Computed values

formula	symmetry	system	functional	remark	result
Hf2NbIrO8	Cmm2	-	DFT (PBEsol)	-	hole conductivity effective mass (directional harmonic mean) 1.436 m₀; Hill shear modulus 81.17 GPa; polycrystalline Young's modulus (Hill) 219.0 GPa; Poisson's ratio (Hill) 0.349; polycrystalline P-wave velocity 6.226 km/s
calcium nitride fluoride	#227	-	r2SCAN meta-GGA	doubtful	hole conductivity effective mass (directional harmonic mean) 2.996 m₀
Zn5S4Se	Imm2	-	r2SCAN meta-GGA	-	hole conductivity effective mass (directional harmonic mean) 0.422 m₀
K3Ag2AuF6	#12	-	HISS+SOC	doubtful	hole conductivity effective mass (directional harmonic mean) 2.716 m₀
SrMgCr2O8	I-4m2	-	DFT (PBEsol)	doubtful	hole conductivity effective mass (directional harmonic mean) 4.783 m₀
SnAsS3	#148	-	DFT (PBEsol)	-	hole conductivity effective mass (directional harmonic mean) 0.678 m₀
NaPbCl3	#6	-	DFT (PBEsol)	doubtful	hole conductivity effective mass (directional harmonic mean) 1.455 m₀
Co4Sb3AsS4	#1	-	r²SCAN+rVV10	doubtful	hole conductivity effective mass (directional harmonic mean) 0.532 m₀
Be2Ge2P3Sb	C2	-	WC	-	hole conductivity effective mass (directional harmonic mean) 0.193 m₀
SrGeF	#166	+6.75% shear deformation between [1-100] and [11-20]	PBEsol+D3	-	hole conductivity effective mass (directional harmonic mean) 0.835 m₀; energy difference ΔE with respect to the unstrained lattice 10.43 meV per atom; shear component of the stress tensor 2.418 GPa
Pb6HgSTe6	#160	-	r2SCAN meta-GGA	-	hole conductivity effective mass (directional harmonic mean) 0.368 m₀
Na6AsPS8	#6	ε_[001] = -1%, uniaxial	vdW-DF-cx	doubtful	hole conductivity effective mass (directional harmonic mean) 2.742 m₀
RbKNaP	#186	-	r2SCAN meta-GGA	-	hole conductivity effective mass (directional harmonic mean) 1.108 m₀
TiSOCl6	P-1	at 1 GPa	r²SCAN+D3(BJ)	-	hole conductivity effective mass (directional harmonic mean) 2.336 m₀
MgCdZn2Te4	#156	-	DFT (PBEsol)	-	hole conductivity effective mass (directional harmonic mean) 0.249 m₀
carbon bisulfide	#136	-	r²SCAN+rVV10	doubtful	hole conductivity effective mass (directional harmonic mean) 1.173 m₀
BaPbHgO2I2	Cm	-	DFT (PBEsol)	-	hole conductivity effective mass (directional harmonic mean) 0.954 m₀; Hill shear modulus 14.86 GPa; polycrystalline Young's modulus (Hill) 38.64 GPa; Poisson's ratio (Hill) 0.300; polycrystalline P-wave velocity 2.652 km/s
Cs3PSeS2	Cc	-	DFT-LDA	doubtful	hole conductivity effective mass (directional harmonic mean) 2.102 m₀
Be2ZnCdSe4	#7	-	r2SCAN meta-GGA	-	hole conductivity effective mass (directional harmonic mean) 0.435 m₀; maximum zone-centre phonon frequency ω_max of the modelled cell 504.4 1/cm; mixing energy relative to BeZnSe2 and BeCdSe2 in the Pna21 structure 6.328 meV per atom
LiAgTeBr6	#146	-	r²SCAN+D3(BJ)	doubtful	hole conductivity effective mass (directional harmonic mean) 2.394 m₀
YAuOTe	#67	-	r2SCAN meta-GGA	-	hole conductivity effective mass (directional harmonic mean) 0.332 m₀
Li2YAsO4	#10	-	r2SCAN meta-GGA	-	hole conductivity effective mass (directional harmonic mean) 0.704 m₀; median optical transition energy 6.634 eV
MgHgTe2	#156	-	WC	-	hole conductivity effective mass (directional harmonic mean) 0.128 m₀
lutetium oxide bromide	#59	lattice parameters set to ScOBr values	HLE17	doubtful	hole conductivity effective mass (directional harmonic mean) 1.871 m₀
sodium tetrathiophosphate	#31	-	MS0	doubtful	hole conductivity effective mass (directional harmonic mean) 2.764 m₀
BaGe3O4	#190	biaxially strained by +0.8% in the (10-10) plane	DFT (PBEsol)	-	hole conductivity effective mass (directional harmonic mean) 0.809 m₀; energy difference ΔE with respect to the unstrained lattice 0.569 meV per atom; mean biaxial stress (tension positive) 0.757 GPa
cubic perovskite CsHgF3	#221	biaxially strained by -3.6% in the (111) plane	GLLB-SC	doubtful	hole conductivity effective mass (directional harmonic mean) 0.867 m₀
barium yttrium tantalate	#12	-	SCAN	doubtful	hole conductivity effective mass (directional harmonic mean) 3.754 m₀
TlGaO2Cl2	#15	-	r²SCAN+D3(BJ)	doubtful	hole conductivity effective mass (directional harmonic mean) 1.875 m₀
K2ZrH6	P-62m	-	MS2	-	hole conductivity effective mass (directional harmonic mean) 2.549 m₀
K2ZrWO6	#225	-	MS-B86bl	doubtful	hole conductivity effective mass (directional harmonic mean) 1.621 m₀
GaAlAsSb	#160	-	MGGAC	-	hole conductivity effective mass (directional harmonic mean) 0.226 m₀